Within GGA-PBEsol, InGa5P3Bi3 in P3m1 is found to have a conventional cell volume (12 atoms) of 317.3 Å³.
Within PET-OMAD-S+D3(BJ) (machine-learned potential), SrPbHfTiO$_6$ in Pmmm, #47 is found to have a cell volume (10 atoms) of 126.2 Å³.
Within RPBE, tellurium (Te) in Pm$\bar{3}$m, #221 is found to have a conventional cell volume (1 atom) of 33.63 Å³.
In$_2$TaSe$_2$ in R3m, #160 was studied in r2SCAN+rVV10, where its cell volume V (hexagonal axes, 15 atoms) equals 358.9 Å³.
Within r²SCAN, AlIn$_3$N$_4$ in Cm, #8 is found to have a unit-cell volume of 227.2 Å³ and a number of formula units Z of 2.
Within r²SCAN, ThSbSe in P4/nmm, #129 is found to have a unit cell volume of 161.6 Å³ and a number of formula units Z of 2.
alpha-molybdenum diboride was studied in GGA-PBE, where its conventional cell volume (3 atoms) equals 26.37 Å³ and its volume per atom equals 8.789 Å³.
Within BEEF-vdW, YAgZnP2 in P3m1 is found to have a unit cell volume of 99.10 Å³ and a number of atoms in the cell of 5.